Simulation summary

According to vdW-DF3-opt1, Ru$_5$CuAl$_6$ (#65) has a unit cell volume (24 atoms) of 316.6 Å³.

According to PBEsol, Y4Cu3Ir (Im-3m) has a unit cell volume (Z = 2) of 317.0 Å³ and a volume per atom of 19.81 Å³.

According to r2SCAN+U, BaV(PO$_4$)$_2$ (#2) has a unit cell volume of 158.5 Å³ and a number of formula units Z of 1.

According to r2SCAN+rVV10, Ag$_2$HgGeSe$_2$S$_2$ (#5) has a unit cell volume of 384.2 Å³ and a number of formula units Z of 2.